compound  symmetry  case  method  result
2H-SiC  P63mc  +3% biaxial strain in the (0001) plane, other dimensions held  DFT (PBE)  energy relative to the unstrained cell 31.50 meV/atom; mean in-plane stress, positive in tension 15.57 GPa
hexagonal TiB2  -  +1% biaxial strain in the (0001) plane  DFT (PBEsol)  energy relative to the unstrained cell 3.572 meV/atom; mean in-plane stress, positive in tension 6.684 GPa
ordered CdS0.4Se0.6  No. 12  +6.75% shear strain between [100] and [010]  r2SCAN meta-GGA  energy relative to the unstrained cell 11.69 meV/atom; shear stress 2.513 GPa